## GaZnZr4 (I422)
r2SCAN results
per-atom electron population of the occupied Zr(4d) states: 3.1
zirconium 4d band centre (filled states only, Fermi level at zero): -1.19 eV
per-atom electron population of the occupied Zn(3d) states: 9.9
zinc 3d band centre (filled states only, Fermi level at zero): -7.27 eV
per-atom electron population of the occupied Ga(4s) states: 1.2
gallium 4s band centre (filled states only, Fermi level at zero): -6.73 eV

## InBaGe (P3m1)
r2SCAN results
ρλ along the worst axis: 25.9 ×10⁻¹⁶ Ω m²